Calculated properties

According to GGA-PBE, La2SnS (R-3m) has a unit cell volume (hexagonal axes) of 365.4 Å³ and a number of atoms in the cell of 12.